Pt3Ge (P4/mbm) by r²SCAN => conventional cell volume 122.2 Å³, number of formula units Z 2
zinc-blende MgSe by r²SCAN => conventional cell volume 209.4 Å³, number of atoms in the cell 8